Simulation summary

V3F10 in #12 by r²SCAN+U => unit-cell volume (Z = 2) 357.8 Å³
Cs2Te (dicesium telluride) in #225 by rSCAN => unit-cell volume 722.2 Å³, number of formula units Z 4, volume per atom 60.18 Å³